First-principles data

Calculations on BaBiIn2Sb (Pnma) with r2SCAN+rVV10 yield a volume of 34.0 Å^3/atom.